DFT results

TiRh2Si in Fmmm; HSE06; unit-cell volume 215.1 Å³; number of formula units Z 4; volume per atom 13.44 Å³
InGaSe3 in Cm; r²SCAN+rVV10; unit cell volume (Z = 2) 267.6 Å³
Sr2Zn2Ga in C2/m; r2SCAN; unit cell volume 531.0 Å³; number of atoms in the cell 20
Cs4Y3PaS8 in R-3m; r²SCAN+rVV10; cell volume (hexagonal axes) 1380 Å³; number of formula units Z 3